Computed values

Task: estimate the r²SCAN+U+rVV10 result for TaVO5 (P21/c).
Answer: lowest optical vibration 36 cm⁻¹, highest vibration at Γ, with the longitudinal shift 1068 cm⁻¹ and width of negative permittivity between 770 and 1250 cm⁻¹ 194 cm⁻¹

Q: What does r²SCAN+U give for NpWO6 (P4/nmm)?
A: The lowest optical vibration is 11 cm⁻¹.

Task: estimate the r²SCAN+rVV10 result for Pb3Bi2Te6 (R-3m).
Answer: lowest optical vibration 21 cm⁻¹ and highest vibration at Γ, with the longitudinal shift 138 cm⁻¹